DFT results

monoclinic Cu2In3Au2 intermetallic [C2/m] by PBEsol => cell volume per atom 18.0 Å³/atom
monoclinic Zr8O3N2 [C2/m] by r2SCAN => calculated density 6.93 g/cm³, decomposition energy (negative if stable) 56 meV per atom, cohesive energy (E_coh) 6.83 eV/atom, density of states at the Fermi level 0.30 per eV per atom
rhombohedral Li2TlSbBr6 [R-3] by HSE06 => lattice parameter a 6.956 Å, lattice parameter c 24.07 Å, calculated density 4.048 g/cm³, average nearest-neighbor distance 2.802 Å
film of cubic CuI(110) on rhombohedral Al2O3(0001) by r2SCAN+rVV10 => work of separation per unit area 0.442 J/m², shortest distance across the interface 1.91 Å, interface dipole barrier 0.253 eV
rhombohedral MgCdSSe [R3m], biaxially strained by -2.25% in the (0001) plane, cell otherwise fixed by DD-RSH-CAM => calculated smallest valence-to-conduction band gap at the same k-point 2.860 eV
monoclinic calcium copper manganese telluride (CaCuMnTe3) [P21/m], 300 K by r2SCAN+rVV10 => median phonon mean free path for heat conduction 13 nm, median v_g of heat-carrying phonons 1.6 km s⁻¹, median lifetime of the phonons responsible for heat conduction 7.9 ps
rhombohedral hafnium aluminum nitride (Hf5Al2N3) [R-3m] by PET-MAD-S 1.6 (machine-learned potential) => cell volume per atom 14.8 Å³/atom
Mn0.5Hf0.5CoGe [Pnma], random mixed crystal by r2SCAN => average sphere-integrated spin moment magnitude per Hf atom 0.08 Bohr magnetons, average sphere-integrated spin moment magnitude per Mn atom 3.76 Bohr magnetons, average sphere-integrated spin moment magnitude per Co atom 0.83 Bohr magnetons
α-Ti3SiC2, dilute O on the C site by r2SCAN => solution enthalpy at the solid solubility limit 0.61 eV, volume change -3.1 Å³ per solute atom
orthorhombic Fe5Ga3 intermetallic [Cmmm] by PBEsol+DMFT => highest long-lived on-site d-electron moment in the paramagnetic (PM) phase 2.287 Bohr magnetons, largest instantaneous d-electron local moment 2.584 Bohr magnetons
V2WFe [Fm-3m], neutral W vacancy, 32-atom cell by BEEF-vdW (remark: doubtful: the average over energy may be far from the value at the Fermi level itself, and can even change the other way) => D(E) averaged from about 0.4 eV below to about 0.4 eV above E_F 0.889 states/eV per atom
tetragonal copper indium aluminum telluride (Cu2InAlTe4) [I-4], (100) facet, 9.1 Å slab by PBEsol => surface ionisation energy 4.69 eV